Simulation summary

Formula; Space group; Theory; Remark; Result
Sr₈P₅F; I-4, #82; HSE06 + SOC; -; Seebeck coefficient S (undoped, DOS scattering, 900 K) -870 μV K⁻¹
AgBi2RhO6; R3; r²SCAN + SOC; The undoped crystal's own electrons and holes change the coefficient by 10 μV/K or more up to 10¹⁹ per cm³ at 300 K, up to 10²⁰ at 600 K and up to 10²¹ at 900 K, and the second set's often at heavier doping and lower temperature too. Those values, of which some even have their sign reversed, hang on the gap, and on giving electrons and holes the same relaxation time. r2SCAN usually makes a gap too narrow. HSE06 gives these bands a gap of 0.86 eV; "Seebeck coefficient S (undoped, DOS scattering, 300 K) -328 μV K⁻¹; Seebeck coefficient S (undoped, DOS scattering, 600 K) -204 μV K⁻¹; Seebeck coefficient S (undoped, DOS scattering, 900 K) -156 μV K⁻¹"
SrMgBiF; P4/nmm, #129; r²SCAN + SOC; The undoped crystal's own electrons and holes change the coefficient by 10 μV/K or more up to 10¹⁸ per cm³ at 900 K, and the second set's often at heavier doping and lower temperature too. Those values hang on the gap, and on giving electrons and holes the same relaxation time. r2SCAN usually makes a gap too narrow. HSE06 gives these bands a gap of 0.78 eV; "Seebeck coefficient S (undoped, DOS scattering, 600 K) -381 μV K⁻¹; Seebeck coefficient S (undoped, DOS scattering, 900 K) -214 μV K⁻¹"
c-Si; -; r²SCAN + SOC; The undoped crystal's own electrons and holes change the coefficient by 10 μV/K or more up to 10¹⁹ per cm³ at 900 K, and the second set's often at heavier doping and lower temperature too. Those values hang on the gap, and on giving electrons and holes the same relaxation time. r2SCAN usually makes a gap too narrow. HSE06 gives these bands a gap of 1.13 eV; "Seebeck coefficient S (undoped, DOS scattering, 600 K) -9 μV K⁻¹; Seebeck coefficient S (undoped, DOS scattering, 900 K) 17 μV K⁻¹"
Rb₃As; P6₃/mmc, #194; r²SCAN + SOC; The undoped crystal's own electrons and holes change the coefficient by 10 μV/K or more up to 10¹⁹ per cm³ at 300 K, up to 10²⁰ at 600 K and up to 10²¹ at 900 K, and the second set's often at heavier doping and lower temperature too. Those values, of which some even have their sign reversed, hang on the gap, and on giving electrons and holes the same relaxation time. r2SCAN usually makes a gap too narrow. HSE06 gives these bands a gap of 0.39 eV; "Seebeck coefficient S (undoped, DOS scattering, 300 K) -252 μV K⁻¹; Seebeck coefficient S (undoped, DOS scattering, 600 K) -116 μV K⁻¹; Seebeck coefficient S (undoped, DOS scattering, 900 K) -84 μV K⁻¹"
ordered In₀.₅Al₀.₅Sb; P-4m2, #115; HSE06 + SOC; -; "Seebeck coefficient S (undoped, DOS scattering, 600 K) -594 μV K⁻¹; Seebeck coefficient S (undoped, DOS scattering, 900 K) -362 μV K⁻¹"
Cu₂HgSnSe₂S₂; C2, #5; r²SCAN + SOC; The undoped crystal's own electrons and holes change the coefficient by 10 μV/K or more up to 10¹⁹ per cm³ at 300 K, up to 10²⁰ at 600 K and up to 10²⁰ at 900 K, and the second set's often at heavier doping and lower temperature too. Those values, of which some even have their sign reversed, hang on the gap, and on giving electrons and holes the same relaxation time. r2SCAN can close a real gap. HSE06 gives these bands a gap of 0.49 eV; "Seebeck coefficient S (undoped, DOS scattering, 300 K) -52 μV K⁻¹; Seebeck coefficient S (undoped, DOS scattering, 600 K) -39 μV K⁻¹; Seebeck coefficient S (undoped, DOS scattering, 900 K) -30 μV K⁻¹"
ordered In₀.₅Ga₂.₅As₂; R3m, #160; HSE06 + SOC; -; "Seebeck coefficient S (undoped, DOS scattering, 300 K) -30 μV K⁻¹; Seebeck coefficient S (undoped, DOS scattering, 600 K) -45 μV K⁻¹; Seebeck coefficient S (undoped, DOS scattering, 900 K) -49 μV K⁻¹"